Calculated properties

We ran r²SCAN+rVV10 on CrTiSe4 (P2/m) and found that its magnetization is 0.22 T and its degree of spin polarisation at the Fermi energy is 51 %.
We ran r²SCAN on Ca2LaNi8Pt (R-3m) and found that its magnetization is 0.15 T and its degree of spin polarisation at the Fermi energy is -43 %.
We ran r²SCAN on CaCe3P4 (Cmmm) and found that its magnetization is 0.11 T and its degree of spin polarisation at the Fermi energy is 98 %.
We ran r²SCAN on MnNi6As (P4/mmm) and found that its magnetization is 0.91 T and its degree of spin polarisation at the Fermi energy is -28 %.
When Cu2AsO4 (I41/amd) is calculated with r²SCAN, the magnetization is 0.15 T and the degree of spin polarisation at the Fermi energy is -100 %.
When K3Na2TlF9 (P-3m1) is calculated with r²SCAN, the magnetization is 0.048 T and the degree of spin polarisation at the Fermi energy is -95 %.
We ran r²SCAN+rVV10 on TaMo2Se4S2 (R3m) and found that its magnetization is 0.037 T and its degree of spin polarisation at the Fermi energy is -46 %.
When Ni3Pd2Cu (C2/m) is calculated with r²SCAN, the magnetization is 0.43 T and the degree of spin polarisation at the Fermi energy is -67 %.
When La5Ga2Ge (I4/mcm) is calculated with r²SCAN, the magnetization is 0.019 T and the degree of spin polarisation at the Fermi energy is -13 %.
We ran r²SCAN+U on LiEuVF6 (C2/c) and found that its magnetization is 0.88 T and its degree of spin polarisation at the Fermi energy is 100 %.